Calculations on NbNiSn (No. 194) with r²SCAN yield an electrons per atom (filled shells, Nb 4d) of 4.4, a band centre from the Fermi level (filled shells, Nb 4d) of -2.56 eV, an electrons per atom (filled shells, Ni 3d) of 8.9, a band centre from the Fermi level (filled shells, Ni 3d) of -2.16 eV, an electrons per atom (filled shells, Sn 5s) of 1.3 and a band centre from the Fermi level (filled shells, Sn 5s) of -8.75 eV.